With r²SCAN, we obtain for orthorhombic InPO4 (space group #62) an electron mass (along b) of 0.41 m_e, an electron mass (along a) of 0.42 m_e and an electron mass (along c) of 0.43 m_e.
Calculations on hexagonal TiAlLa3Se7 (space group #173) with r²SCAN+rVV10 yield an electron mass (in the ab plane) of 25 m_e and an electron mass (along c) of 0.75 m_e.
With r²SCAN+U+rVV10, we obtain for monoclinic CrRbCl3 (space group #15) an electron mass (along b) of 3.6 m_e and an electron mass (along a) of 5.2 m_e.
With r²SCAN+rVV10, we obtain for triclinic C13H9N3O4Se (space group #2) an electron mass (at 18° from [110]) of 6.8 m_e, an electron mass (at 17° from a) of 22 m_e and an electron mass (at 6° from the normal to the ab plane) of 49 m_e.